Simulation summary

| Crystal | Symmetry | System | Method | Remark | Result | observed |
|---|---|---|---|---|---|---|
| FeP3O9 | No. 2 | - | r²SCAN+U | - | energy above hull 61 meV/atom; density 3.07 g/cm³ | FeP3O9 (amorphous): density 2.8 g/cm³ (melt-quenched glass) |
| Li3SbS4 | Pmn21 | - | DFT (r2SCAN) | - | electron mass (along a) 0.67 m_e; electron mass (along c) 1.0 m_e; electron mass (along b) 5.8 m_e | - |
| interface between Pd(001) and C(001) (diamond type) | - | - | r²SCAN+rVV10 | this method failed its lab check | work of separation 3.46 J/m²; work of adhesion (at most twice the metal's surface energy) 3.46 J/m²; contact angle 49 degrees | Pd on C (graphite): work of adhesion 2.5 J/m² (1833 K, liquid metal, contact angle) |
| ScGeSbO6 | No. 102 | O monovacancy, crystallographic site 4c, frac. coords. [0.21, 0.21, 0.83] | hybrid DFT (HSE06) | further charges may be stable | transition level above valence band (+2/0) 2.06 eV; transition level below conduction band (+2/0) 1.73 eV | - |
| La3CdAlS7 | P63 | - | DFT (r2SCAN) | - | refractive indices for light polarised (across c) 2.519; refractive indices for light polarised (along c) 2.522 | - |
| Na3BiSiO4(CO3) | No. 11 | - | DFT (r2SCAN) | - | energy above hull 13 meV/atom; cohesive energy 4.95 eV/atom; density 4.20 g/cm³; formation energy with spin-orbit coupling -2.017 eV/atom | - |
| SnBi3Sb6 | R-3m | - | r²SCAN+rVV10 | - | spin polarisation of the current, negative for the minority spin 0.00 %; root-mean-square Fermi velocity 4.99 10⁵ m/s; lowest plasma frequency of any direction 1.41 eV; resistivity times mean free path 88.0 10⁻¹⁶ Ω m²; resistivity times mean free path, along the best axis 74.5 10⁻¹⁶ Ω m²; resistivity times mean free path, along the worst axis 137.7 10⁻¹⁶ Ω m² | - |
| orthorhombic RuSb2(010)/cubic Rb2PtCl6(100) heterojunction, lattice match 4 | - | - | r²SCAN+rVV10 with HSE06 band edges | - | valence offset (film less substrate) 2.03 eV; conduction offset (film less substrate) -0.462 eV | - |
| Au7Zn2Ga | C2/c | - | DFT (r2SCAN) | - | states at the Fermi level 0.27 per eV per atom | - |
| VFe2AlB4 | No. 47 | - | DFT (r2SCAN) | - | log moment slope with log volume 1.45; hydrostatic bulk modulus 239 GPa | - |
| C6H5Cl3KNO5Ru | No. 2 | - | r²SCAN+rVV10 | - | formation energy -0.68 eV/atom | - |
| Sc3HfRu4 | R-3m | - | DFT (r2SCAN) | - | volume 16.4 Å³/atom | - |
| LiSrCoF6 | No. 14 | - | r²SCAN+U and HSE06 | - | electronic permittivity 2.25; ionic permittivity 5.21; refractive index 1.50; birefringence 0.023; reflectance below the gap 0.040; electronic polarisability 8.20 Å³ per formula unit | - |
| Hg3ZrSe2F6 | No. 164 | - | r²SCAN + spin-orbit coupling | - | r2SCAN gap with the coupling 3.78 eV | - |
| V2Ru5Ge | No. 55 | - | DFT (r2SCAN) | - | states at the Fermi level per eV per atom of its element (V 3d) 0.46; states at the Fermi level per eV per atom of its element (Ru 4d) 0.57; states at the Fermi level per eV per atom of its element (Ge 4s) 0.026; states at the Fermi level per eV per atom of its element (Ge 4p) 0.068 | - |
| Cs4Ga2S5 | No. 2 | - | r²SCAN+rVV10 | - | electrons per atom (filled shells, Cs 5p) 5.9; band centre from the valence band top (filled shells, Cs 5p) -7.81 eV; electrons per atom (filled shells, Ga 4s) 0.9; band centre from the valence band top (filled shells, Ga 4s) -6.94 eV; electrons per atom (filled shells, Ga 4p) 1.7; electrons per atom (filled shells, S 3p) 5.0 | - |